Simulation summary

Task: estimate the DFT-r2SCAN result for monoclinic Pd2Au5Zn5 intermetallic (space group C2/m).
Answer: average net Bader charge per Pd atom -0.39 e, average net Bader charge per Au atom -0.44 e and average net Bader charge per Zn atom 0.59 e

Task: estimate the r2SCAN+U result for orthorhombic FeBO3 (space group Pnma).
Answer: average net Bader charge per Fe atom 2.00 e, average net Bader charge per B atom 2.42 e and average net Bader charge per O atom -1.48 e

Q: What does r2SCAN+rVV10 give for cubic cesium osmium hydride Cs4OsH6 (space group Im-3m)?
A: The average net Bader charge per Cs atom is 0.71 e, the average net Bader charge per Os atom is 0.31 e and the average net Bader charge per H atom is -0.52 e.

Q: What does r2SCAN+U give for monoclinic rubidium gadolinium iron oxide RbGdFeO3 (space group P2_1/m)?
A: The average net Bader charge per Rb atom is 0.85 e, the average net Bader charge per Gd atom is 2.05 e, the average net Bader charge per Fe atom is 1.26 e and the average net Bader charge per O atom is -1.39 e.

Task: estimate the DFT-r2SCAN result for monoclinic rubidium erbium molybdenum oxide Rb5ErMo4O16 (space group P2/c).
Answer: average net Bader charge per Rb atom 0.89 e, average net Bader charge per Er atom 2.28 e, average net Bader charge per Mo atom 2.69 e and average net Bader charge per O atom -1.09 e

Task: estimate the DFT-r2SCAN result for monoclinic Y3Pd2Al4 intermetallic (space group C2/m).
Answer: average net Bader charge per Y atom 1.63 e, average net Bader charge per Pd atom -2.24 e and average net Bader charge per Al atom -0.10 e

Task: estimate the DFT-r2SCAN result for Sc3Fe (space group Cmcm).
Answer: average net Bader charge per Fe atom -2.74 e

Task: estimate the DFT-r2SCAN result for tetragonal Pt9GaSn2 intermetallic (space group P4/mmm).
Answer: average net Bader charge per Pt atom -0.39 e, average net Bader charge per Ga atom 0.99 e and average net Bader charge per Sn atom 1.25 e

Task: estimate the DFT-r2SCAN result for orthorhombic Ti2TaPt intermetallic (space group Ama2).
Answer: average net Bader charge per Ti atom 1.10 e, average net Bader charge per Ta atom 0.34 e and average net Bader charge per Pt atom -2.54 e

Q: What does DFT-r2SCAN give for hexagonal Sc6TcTl2 intermetallic (space group P-62m)?
A: The average net Bader charge per Sc atom is 1.34 e, the average net Bader charge per Tc atom is -3.52 e and the average net Bader charge per Tl atom is -2.27 e.

Task: estimate the DFT-r2SCAN result for tetragonal Sr2Cu4GeSb3 (space group P-4m2).
Answer: average net Bader charge per Sr atom 1.41 e, average net Bader charge per Cu atom -0.14 e, average net Bader charge per Ge atom -0.33 e and average net Bader charge per Sb atom -0.64 e

Task: estimate the r2SCAN+U result for rhombohedral VSb3(PO4)6 (space group R3).
Answer: average net Bader charge per V atom 2.11 e, average net Bader charge per Sb atom 3.31 e, average net Bader charge per P atom 3.91 e and average net Bader charge per O atom -1.48 e

Task: estimate the DFT-r2SCAN result for cubic tantalum iron nitride Ta4Fe2N (space group Fd-3m).
Answer: average net Bader charge per Ta atom 0.81 e, average net Bader charge per Fe atom -0.67 e and average net Bader charge per N atom -1.88 e

Task: estimate the r2SCAN+rVV10 result for La4As3 (space group R-3m).
Answer: average net Bader charge per La atom 1.31 e and average net Bader charge per As atom -1.75 e

Task: estimate the r2SCAN+rVV10 result for triclinic C22H16N2O (space group P1).
Answer: average net Bader charge per C atom 0.08 e, average net Bader charge per H atom 0.06 e, average net Bader charge per O atom -1.22 e and average net Bader charge per N atom -0.81 e

Task: estimate the r2SCAN+rVV10 result for orthorhombic Rb2SnTeS5 (space group Cmc2_1).
Answer: average net Bader charge per Rb atom 0.82 e, average net Bader charge per Sn atom 1.55 e, average net Bader charge per Te atom 1.26 e and average net Bader charge per S atom -0.89 e

Task: estimate the DFT-r2SCAN result for tetragonal Ba4Sr15La intermetallic (space group P4/mmm).
Answer: average net Bader charge per Ba atom 0.39 e, average net Bader charge per Sr atom 0.08 e and average net Bader charge per La atom -2.74 e

Q: What does r2SCAN+U give for monoclinic yttrium tungsten oxide Y2W2O7 (space group C2/m)?
A: The average net Bader charge per Y atom is 2.27 e, the average net Bader charge per W atom is 2.48 e and the average net Bader charge per O atom is -1.36 e.

Task: estimate the DFT-r2SCAN result for YbOs2P2 (space group I4/mmm).
Answer: average net Bader charge per Yb atom 1.48 e, average net Bader charge per Os atom -0.41 e and average net Bader charge per P atom -0.34 e

Q: What does r2SCAN+rVV10 give for C12H8B2Br2O2 (space group P21/c)?
A: The average net Bader charge per C atom is -0.25 e, the average net Bader charge per H atom is 0.20 e, the average net Bader charge per B atom is 2.18 e, the average net Bader charge per O atom is -1.40 e and the average net Bader charge per Br atom is -0.11 e.

Task: estimate the DFT-r2SCAN result for rhombohedral Sc3Co7Al2 intermetallic (space group R-3m).
Answer: average net Bader charge per Sc atom 1.53 e, average net Bader charge per Co atom -1.07 e and average net Bader charge per Al atom 1.46 e

Task: estimate the DFT-r2SCAN result for HP-KB3O5 (space group C2/c).
Answer: average net Bader charge per K atom 0.89 e, average net Bader charge per B atom 2.44 e and average net Bader charge per O atom -1.64 e

Task: estimate the DFT-r2SCAN result for orthorhombic palladium platinum boride Pd2PtB (space group Pmmn).
Answer: average net Bader charge per Pd atom -0.02 e, average net Bader charge per Pt atom -0.41 e and average net Bader charge per B atom 0.45 e

Q: What does DFT-r2SCAN give for Ti8Sn4ON3 (space group P-3m1)?
A: The average net Bader charge per Ti atom is 1.40 e, the average net Bader charge per Sn atom is -0.94 e, the average net Bader charge per O atom is -1.55 e and the average net Bader charge per N atom is -1.96 e.